With PBEsol, we obtain for InGaAl2Sb4 (space group P222) a ΔHf of 0.02 eV atom⁻¹.
Calculations on LaPt2Al2 (space group I4/mmm) with r2SCAN yield a bulk modulus of 123 GPa.